r2SCAN+rVV10 run on As2CrK2 (Ibam) finished: theoretical insulating-spin bandgap = 1.77 eV
r2SCAN+rVV10 run on Pu3Cl7F (Cm) finished: theoretical insulating-spin bandgap = 5.50 eV
r2SCAN+U run on Am3Fe4O12Sr (Pm) finished: theoretical insulating-spin bandgap = 2.71 eV
r²SCAN run on LiPu2S3 (Immm) finished: theoretical insulating-spin bandgap = 3.04 eV